Simulation summary

silicon(IV) sulfide (P6322)
functional: N12
volume of the unit cell (12 atoms): 327.6 Å³

Hf2LaNbO8 (I-4)
functional: HSE06
volume of the unit cell: 296.2 Å³
number of atoms in the cell: 24